Computed values

Formula & Space group & Method & Result \\
\hline
PbInN & P4/nmm & rev-vdW-DF2 & volume of the conventional unit cell 123.0 Å³; number of atoms in the cell 6 \\
Y2LuAlS6 & R3 & DFT-LDA & conventional cell volume (hexagonal axes) 645.2 Å³; number of atoms in the cell 30; volume per atom 21.51 Å³ \\
ZnO & #62 & GGA-PBE & cell volume V (Z = 4) 112.9 Å³ \\
Hg$_{3}$S$_{2}$Te & #186 & GGA-PBEsol & cell volume 338.9 Å³; number of atoms in the cell 12 \\
AgPdY$_{2}$ & #225 & WC & conventional cell volume (16 atoms) 349.2 Å³ \\
Ni$_{7}$Co$_{2}$ & #162 & PET-OMat-S (machine-learned potential) & unit-cell volume (9 atoms) 96.92 Å³ \\
GaZn$_{2}$NaSe$_{4}$ & #82 & r2SCAN+rVV10 & volume of the conventional unit cell 388.8 Å³; number of formula units Z 2 \\
AlCoIrTa & #99 & GGA-PBE & volume of the conventional unit cell (4 atoms) 55.99 Å³ \\
ZnCd$_{2}$MgS$_{4}$ & #156 & GGA-PBE & volume of the conventional unit cell 193.1 Å³; number of formula units Z 1 \\
V$_{4}$O$_{7}$ & #2 & B3LYP & cell volume V (22 atoms) 227.0 Å³ \\
indium aluminum gallium oxide In$_2$AlGaO$_6$ & Cm, No. 8 & HSE06+D3(BJ) & conventional cell volume (20 atoms) 240.6 Å³ \\
Co$_{2}$RuV & #123 & GGA-PBEsol & volume of the conventional unit cell (Z = 1) 45.58 Å³ \\
KNa2SbBr6 & P4/m & PBE+D3(BJ) & volume of the unit cell 360.2 Å³; number of atoms in the cell 10 \\
NaGe$_{3}$P$_{3}$ & #26 & r2SCAN meta-GGA & conventional cell volume 319.8 Å³; number of atoms in the cell 14; volume per atom 22.84 Å³ \\
Mg$_{2}$LaH$_{7}$ & #92 & r2SCANh & cell volume (40 atoms) 382.4 Å³; volume per atom 9.560 Å³ \\
KNaAl2S4 & I-4 & r2SCAN+rVV10 & unit cell volume (16 atoms) 371.7 Å³ \\
Zn$_{7}$MgS$_{8}$ & #121 & r2SCAN meta-GGA & conventional cell volume 637.0 Å³; number of atoms in the cell 32 \\
SrGa4 & Fmmm & HSE12s & unit-cell volume 427.8 Å³; number of formula units Z 4 \\
LaCoSn5 & P4/mmm & r2SCAN meta-GGA & unit cell volume (7 atoms) 169.5 Å³ \\
Au$_{2}$GdSrGe$_{2}$ & #164 & r2SCAN meta-GGA & volume of the unit cell 141.4 Å³; number of formula units Z 1; volume per atom 23.56 Å³ \\
HfO$_{2}$ & #31 & r2SCAN meta-GGA & unit cell volume (6 atoms) 66.87 Å³; volume per atom 11.14 Å³ \\
LaPd3Si & P4mm & r2SCAN meta-GGA & conventional cell volume 94.10 Å³; number of formula units Z 1 \\
Pb$_{2}$SiC & #8 & MACE-MPA-0 (machine-learned potential) & unit cell volume (16 atoms) 393.9 Å³ \\
BaZrN2 & P4/nmm & PET-OMat-S (machine-learned potential) & unit-cell volume 148.8 Å³; number of atoms in the cell 8 \\
sulvanite-type NbCu$_{3}$Se$_{4}$ & - & GGA-PBEsol & volume of the unit cell (8 atoms) 174.6 Å³; volume per atom 21.83 Å³ \\
rock salt PdH & - & GGA-PBEsol & unit cell volume 67.52 Å³; number of formula units Z 4 \\
LuLaO$_{3}$ & #156 & SevenNet-l3i5+D3(BJ) (machine-learned potential) & cell volume (Z = 1) 71.93 Å³ \\
Au$_{3}$BiI$_{4}$Br$_{2}$ & #2 & r2SCAN+rVV10 & unit cell volume 354.1 Å³; number of formula units Z 1 \\
Bi$_{4}$Se$_{3}$ & #166 & r2SCAN+D3(BJ) & cell volume V (hexagonal axes) 1295 Å³; number of atoms in the cell 42 \\
OsMoBr6 & Pmm2 & r2SCAN+U+rVV10 & unit cell volume (Z = 2) 449.1 Å³ \\
GaInB$_{2}$As$_{4}$ & #8 & r2SCAN meta-GGA & cell volume (16 atoms) 303.6 Å³; volume per atom 18.98 Å³ \\
MgZn3Te4 & P-43m & RPBE & conventional cell volume 254.3 Å³; number of formula units Z 1 \\